crystal  space group  theory  result
I-42m Cu2CdGeTe4(001) on F-43m InP(110)  -  r2SCAN+rVV10  ideal work of separation 0.56 J m⁻²; shortest nearest-neighbor distance across the interface 2.20 Å; interfacial dipole energy -0.02 eV
monoclinic BaAu4Ga  C2/m  DFT (r2SCAN)  reflectivity (450 nm) 58 %; reflectivity (550 nm) 66 %; reflectivity (633 nm) 67 %; reflectivity (650 nm) 67 %